r2SCAN+rVV10 with HSE06 band edges predicts that the cubic Mg₂GeO₄(110)/orthorhombic BaTiO₃(010) interface has a hole barrier from Mg₂GeO₄ into BaTiO₃ of -0.41 eV and an electron barrier from BaTiO₃ into Mg₂GeO₄ of 1.32 eV.
r²SCAN predicts that tetragonal Al₂SiSe (No. 122) (evaluated at temperature T = 300 K) has a κ_ph ∥ a of 18 W/mK, a lattice thermal conductivity along [010] of 18 W/mK and a κ_L along c of 18 W/mK.
r2SCAN+U+rVV10 predicts that Cs4CaMn3Cl12 (Im-3m) has a splitting between the top valence band and the next same-spin band of 0.00 eV.
r²SCAN predicts that Ba2Au6InGa (C2/m) has a calculated band gap of 0.00 eV.
r²SCAN predicts that VNiRhZn (P4mm) has a magnitude of the Zn quadrupole coupling constant of 5.59 MHz and a highest Zn NQR frequency of 1.68 MHz.
r2SCAN+rVV10 gives tetragonal Sr₈Bi₅Te (No. 82) a K_0 of 33 GPa.
r²SCAN gives orthorhombic Fe₂Pt₅Ga (No. 55) a 3d orbital population per Fe atom (occupied states) of 6.4, an iron 3d band centre (filled states only, Fermi level at zero) of -4.15 eV, a 5d orbital population per Pt atom (occupied states) of 9.0, a platinum 5d band centre (filled states only, Fermi level at zero) of -3.91 eV, a 4s orbital population per Ga atom (occupied states) of 1.2 and a gallium 4s band centre (filled states only, Fermi level at zero) of -8.22 eV.
r2SCAN+SOC predicts that the (100) surface of tetragonal ErMn₂Si₂ (No. 139) (3.8 Å thick layer) has a maximum local spin moment of 3.271 μ_B and a largest magnitude of the atomic orbital moment μ_L of 1.108 μ_B.